Computed values

TaNbO5 (C2/m) / SevenNet-l3i5 (machine-learned potential) / unit-cell volume (Z = 4): 400.1 Å³
FeGe2 (Fmmm) / MACE-MPA-0 (machine-learned potential) / unit cell volume: 351.3 Å³ / number of atoms in the cell: 24
CuGa3As2Te2 (P-4m2) / r2SCAN meta-GGA / cell volume: 199.5 Å³ / number of atoms in the cell: 8 / volume per atom: 24.94 Å³
Ca2PdSi (Amm2) / OFR2 / cell volume V: 193.9 Å³ / number of formula units Z: 2
Mg2ZnO3 (P2/m) / optPBE-vdW / volume of the unit cell (Z = 2): 117.7 Å³ / volume per atom: 9.806 Å³
hafnium carbide (P6_3/mmc) / PET-OMat-S (machine-learned potential) / volume of the conventional unit cell: 59.51 Å³ / number of atoms in the cell: 4 / volume per atom: 14.88 Å³
BaCaGeS4 (P2_1/m) / DFT (PBEsol) / conventional cell volume (Z = 2): 344.1 Å³
B1 scandium antimonide / SevenNet-0 (machine-learned potential) / unit cell volume: 206.8 Å³ / number of formula units Z: 4
BaPtCd (Cmcm) / DFT (PBEsol) / volume of the unit cell (12 atoms): 329.2 Å³
hcp Ir (P63/mmc) / RPBE / volume of the unit cell (2 atoms): 29.38 Å³
LiZnP (P63mc) / r²SCAN+rVV10 / volume of the conventional unit cell (Z = 2): 88.92 Å³
ScZrMnAl2Si (Cmc2_1) / r2SCAN meta-GGA / unit cell volume: 402.0 Å³ / number of atoms in the cell: 24
Mo2Ir (I4/mmm) / r²SCAN+SOC / volume of the unit cell: 91.21 Å³ / number of formula units Z: 2 / volume per atom: 15.20 Å³
ZrTeSe2S2 (P-1) / r²SCAN+D3(BJ) / unit cell volume: 304.1 Å³ / number of formula units Z: 2
LiInIr4O8 (F-43m) / PET-MAD-S 1.6 (machine-learned potential) / unit cell volume: 670.5 Å³ / number of formula units Z: 4 / volume per atom: 11.97 Å³
HgBeTe2 (Cm) / r²SCAN+rVV10 / unit cell volume: 445.6 Å³ / number of atoms in the cell: 16
CaGa3Al (I4mm) / SevenNet-0 (machine-learned potential) / volume of the unit cell (10 atoms): 209.8 Å³
LiCdPSe4 (I-4) / MACE-MPA-0 (machine-learned potential) / cell volume (Z = 2): 397.2 Å³
titanium tribromide (R-3) / PBE+D3(BJ) / volume of the unit cell (hexagonal axes): 636.2 Å³ / number of formula units Z: 6 / volume per atom: 26.51 Å³
NaGdMnTiO6 (Pc) / r2SCAN meta-GGA / cell volume: 212.2 Å³ / number of formula units Z: 2
GaAl3O6 (R-3) / r²SCANh / cell volume (hexagonal axes): 522.6 Å³ / number of atoms in the cell: 60
beta-tin nitride / r2SCAN meta-GGA / volume of the conventional unit cell (14 atoms): 233.6 Å³
Zn3InGaN4 (R3m) / r2SCAN meta-GGA / volume of the conventional unit cell (hexagonal axes, 27 atoms): 358.0 Å³
rock-salt indium phosphide (Fm-3m) / PET-OMAD-S (machine-learned potential) / unit-cell volume: 162.9 Å³ / number of atoms in the cell: 8